With hybrid DFT (HSE06), we obtain for GaCo2Nb (I4/mmm, #139) a cell volume V (8 atoms) of 105.9 Å³ and a volume per atom of 13.24 Å³. With DFT-PBEsol, we obtain for Ni7Fe3 (C2/m, #12) a conventional cell volume (20 atoms) of 212.9 Å³.